compound & space group & case & functional & remark & result \\
\hline
KCO2N3 & P21/c & - & r2SCAN & - & effective mass of electrons at an angle of 19° to the normal of the ab plane 3.5 m0; me* at 19° from a 7.4 m0; electron effective mass along b 20 m0 \\
W2AuPd3 & Pmm2 & +0.8% strain applied along the [001] axis & EAM (force field) & - & softest optical mode frequency at q = 0 (negative if unstable) 18.95 cm^-1 \\
Pb4Zr3TiO12 & Cm & O vacancy defect (Vac_O), position 2a, x/a = 0.2, y/b = 0, z/c = 0.1 & r2SCAN with HSE06 band edges & further charges may be stable; The perfect crystal gains by a distortion that a defect or a carrier set off in another calculation, so it is probably unstable at 0 K, and these numbers are for the undistorted form & free-to-bound emission linewidth at 300 K (hole capture in charge state 0) 0.50 eV \\
Ba3CaPd8 & R3m & - & r2SCAN & - & Ca-site Vzz -0.27 ×10²¹ V/m²; EFG asymmetry parameter η at the Ca site 0.00; absolute value of the nuclear quadrupole coupling constant of calcium 0.268 MHz; highest-frequency Ca NQR line 0.057 MHz \\
Pb2V5O12 & P2/c & - & r2SCAN+U & - & ∂Eg/∂p -26.8 meV/GPa; computed ∂Eg/∂(ln V) 1.12 eV; computed dE_g^dir/d ln V 1.19 eV; logarithmic volume derivative of the magnetic moment 0.10; K 41.8 GPa \\
BaMgSn3 & I4mm & - & r2SCAN & - & λ_dip (reflectance) 600 nm; reflectance R(λ_dip) 51 % \\
YZr5Ru6 & Cmmm & - & r2SCAN & - & L* 75; CIELAB red-green coordinate a* 4; CIELAB yellow-blue coordinate b* 2; colour coordinate C* (CIELAB) 4 \\
ScPt8 & I4/mmm & - & HISS & - & mean atomic volume 15.2 Å³/atom \\
Bi3InO6 & R-3 & conduction electrons & r2SCAN + spin-orbit coupling & - & thermoelectric power at 900 K and a carrier density of 1e+18 cm⁻³ -756 μV K⁻¹; thermoelectric power at 900 K and a carrier density of 1e+19 cm⁻³ -558 μV K⁻¹; thermoelectric power at 900 K and a carrier density of 1e+20 cm⁻³ -361 μV K⁻¹; thermoelectric power at 900 K and a carrier density of 1e+21 cm⁻³ -174 μV K⁻¹ \\
Cs2KInBr3Cl & Pm & - & DSH+SOC & - & computed band gap Eg 5.11 eV \\
YNb3O6 & R32 & - & HSE06 & - & ΔEf -2.87 eV/atom \\
Ca2CrNi3P4 & P-4m2 & - & r2SCAN & - & mean-field ordering temperature 644 K; Curie–Weiss temperature 644 K; magnon bandwidth 392 meV \\
CrPd4Cu & P4/mmm & - & r2SCAN & - & absolute value of the nuclear quadrupole coupling constant of copper 4.90 MHz; highest-frequency Cu NQR line 2.45 MHz \\
Sc3Fe2Si3 & Cmcm & - & r2SCAN & - & B0 110 GPa \\
LaGeSi & I-4m2 & - & r2SCAN & - & N(EF) 0.51 per eV per atom \\
Sr3Hg2P4 & C2/m & under biaxial strain of +2% in the (010) plane & r2SCAN & - & mean atomic volume 25.6 Å³/atom \\
(001) SrMg2InGe surface & I4mm & terminated by a half layer of Sr, with In beneath & r2SCAN & - & vacuum work function 3.05 eV \\
AlAs(110) [F-43m] deposited on MoS2(0001) [P6_3/mmc] & - & - & r2SCAN+rVV10 with HSE06 band edges & - & VBM of AlAs relative to MoS2 -0.05 eV; CBM of AlAs relative to MoS2 0.49 eV \\
MgAs2Se4 & C2/m & - & r2SCAN & - & energy spacing of the two uppermost valence bands 0.28 eV \\
La4BiSbTe2 & P2/m & - & r2SCAN+rVV10 & - & nearest-neighbour bond length d(La–Sb) 3.22 angstrom; nearest-neighbour bond length d(La–Bi) 3.25 angstrom; nearest-neighbour bond length d(La–Te) 3.27 angstrom \\
K2Pb(SeO3)2 & R-3m & - & r2SCAN & - & hole effective mass in the ab plane 2.7 m0; hole effective mass along the c axis 7.4 m0 \\
BaSrMgP2 & Cmc2_1 & p-type transport & r2SCAN + spin-orbit coupling & - & thermoelectric power at 300 K and a carrier density of 1e+18 cm⁻³ 500 μV K⁻¹; thermoelectric power at 300 K and a carrier density of 1e+19 cm⁻³ 311 μV K⁻¹; thermoelectric power at 300 K and a carrier density of 1e+20 cm⁻³ 161 μV K⁻¹; thermoelectric power at 300 K and a carrier density of 1e+21 cm⁻³ 52 μV K⁻¹ \\
Li4FeNb3O12 & R3 & - & r2SCAN & - & B0 124 GPa \\
Ag(111) coating on Si3N4(10−10) (β-silicon nitride type) & - & - & r2SCAN+rVV10 & - & equilibrium interfacial distance d0 2.08 angstrom \\